{"formula": "Zn3TeO6", "sg": "C2", "xc": "r²SCAN", "cell volume V (20 atoms) [Å³]": 230.6}
{"formula": "Ga4P2AsSb", "sg": "Pmm2", "xc": "SevenNet-l3i5 (machine-learned potential)", "unit cell volume [Å³]": 188.0, "number of formula units Z": 1, "volume per atom [Å³]": 23.50}